We ran r2SCAN+rVV10 on C14H18 in P21/c and found that its carbon 2p occupation number per atom is 3.1, its centroid of the occupied C 2p PDOS (E_VBM = 0) is -4.61 eV, its hydrogen 1s occupation number per atom is 0.7 and its centroid of the occupied H 1s PDOS (E_VBM = 0) is -5.77 eV.